La3IrZn (space group Fmmm) was studied in r²SCAN, where its convex hull distance ΔE_hull equals 59 meV per atom, its cohesive energy per atom equals 4.57 eV per atom, its DOS(EF) equals 0.82 per eV per atom, its bare linear specific-heat coefficient γb equals 9.70 mJ/(mol K²), its density equals 8.36 g/cm^3 and its SOC-corrected formation energy equals -0.481 eV per atom.